First-principles data

We ran r2SCAN on IrK3LiO4 in C2/c and found that its Néel temperature TN is 14 K, its mean-field estimate of the ordering temperature is 22 K, its Curie–Weiss temperature is -15 K, its spin wave (SW) bandwidth WSW is 4.0 meV, its max. magnon speed is 2.5 km/s and its smallest spin wave velocity is 0.96 km/s.